Simulation summary

r2SCAN predicts that the (101) tetragonal Ti$_{5}$AlSb$_{2}$ surface (I4/mcm) (top layer Ti, then Sb) has a perpendicular relaxation of the outermost titanium atoms away from the slab's central plane of -0.32 Å.
r2SCAN gives the (001) tetragonal Zn$_{5}$SeS$_{4}$ surface (I$\bar{4}$m2) (top layer half a plane of Zn, then S, Zn, S, Zn and Se) a perpendicular relaxation of the outermost zinc atoms away from the slab's central plane of -1.06 Å.
r2SCAN predicts that the (10$\bar{1}$0) hexagonal BaPt$_{5}$ surface (P6/mmm) (top layer half a plane of BaPt, then Pt) has a perpendicular relaxation of the outermost platinum atoms away from the slab's central plane of -0.22 Å and a perpendicular relaxation of the outermost barium atoms away from the slab's central plane of -0.20 Å.
r2SCAN+rVV10 predicts that the (110) cubic AmSb surface (Fm$\bar{3}$m) (top layer AmSb, then AmSb) has a perpendicular relaxation of the outermost americium atoms away from the slab's central plane of -0.08 Å and a perpendicular relaxation of the outermost antimony atoms away from the slab's central plane of 0.01 Å.
r2SCAN gives the (100) orthorhombic TbNiGa surface (Pnma) (top layer Tb, then Ga) a perpendicular relaxation of the outermost terbium atoms away from the slab's central plane of -0.22 Å.
r2SCAN gives the (110) orthorhombic CaSeO$_{4}$ surface (Cmce) (top layer O, then O and CaSe) a perpendicular relaxation of the outermost oxygen atoms away from the slab's central plane of 0.03 Å.
r2SCAN gives the (11$\bar{1}$) monoclinic LaMoO$_{4}$F surface (C2/m) (top layer O, then MoO and O) a perpendicular relaxation of the outermost oxygen atoms away from the slab's central plane of -0.09 Å.
r2SCAN gives the (001) orthorhombic LaPdGa surface (Pnma) (top layer Ga, then Pd) a perpendicular relaxation of the outermost gallium atoms away from the slab's central plane of -0.13 Å.
r2SCAN gives the (210) orthorhombic Ru$_{2}$Si surface (Pnma) (top layer Ru, then Si, Ru and Ru) a perpendicular relaxation of the outermost ruthenium atoms away from the slab's central plane of -0.24 Å.
r2SCAN predicts that the (110) wurtz-stannite Cu$_{2}$CdSiS$_{4}$ surface (top layer CdS, then CuS) has a perpendicular relaxation of the outermost sulfur atoms away from the slab's central plane of 0.08 Å and a perpendicular relaxation of the outermost cadmium atoms away from the slab's central plane of -0.59 Å.
r2SCAN gives the (001) monoclinic CuAl surface (C2/m) (top layer Cu, then Al) a perpendicular relaxation of the outermost copper atoms away from the slab's central plane of -0.14 Å.
r2SCAN gives the (01-12) surface of MgZn3 (R-3m) (ending in 3 Zn over Mg) a perpendicular relaxation of the outermost zinc atoms away from the slab's central plane of 0.03 Å.